Computed values

cubic Mn₃FeC (#221); DFT (r2SCAN); unit cell volume (5 atoms) 60.75 Å³